compound  space group  method  result
UHg2  No. 191  DFT (PBEsol)  unit cell volume (3 atoms) 65.60 Å³; volume per atom 21.87 Å³
Ni5GaSi  P4/mmm  DFT (PBEsol)  unit-cell volume (Z = 1) 80.20 Å³
niobium(V) fluoride (NbF5)  No. 12  rVV10  unit cell volume (Z = 8) 672.5 Å³
NdIr2Ge2  P4/nmm  DFT (r2SCAN)  conventional cell volume 182.7 Å³; number of formula units Z 2
β-germanium disulphide  -  vdW-DF-cx  cell volume V 1233 Å³; number of atoms in the cell 48
AgInS2  P3m1  DFT (r2SCAN)  cell volume 86.72 Å³; number of atoms in the cell 4
Cu2Sb  P4/nmm  DFT (r2SCAN)  unit cell volume (6 atoms) 96.84 Å³
ordered In0.375Al0.625Sb  No. 156  DFT (r2SCAN)  unit cell volume 505.3 Å³; number of atoms in the cell 16
Ti2CN  R-3m  DFT (r2SCAN)  cell volume V (hexagonal axes, Z = 3) 117.5 Å³; volume per atom 9.790 Å³
GdIn11Ge6Te35Se  No. 1  r2SCAN+rVV10  unit cell volume 1945 Å³; number of formula units Z 1
ordered Mg2Zr0.5Hf0.5O4  No. 12  DFT (PBE)  unit-cell volume (28 atoms) 340.8 Å³
ordered Hf0.5Ti0.5Te1.5Se0.5  No. 1  rev-vdW-DF2  unit cell volume 163.6 Å³; number of atoms in the cell 6; volume per atom 27.27 Å³
Li6TaBiO8  No. 42  hybrid DFT (HSE06)  cell volume (128 atoms) 1246 Å³; volume per atom 9.732 Å³
2H-tungsten(IV) selenide  -  r2SCAN+rVV10  unit-cell volume (Z = 2) 124.6 Å³
chalcopyrite silver gallium disulfide  -  SCAN  conventional cell volume 345.0 Å³; number of formula units Z 4; volume per atom 21.56 Å³
Zr2N2O  No. 139  DFT (PBEsol)  cell volume V 175.6 Å³; number of formula units Z 2; volume per atom 17.56 Å³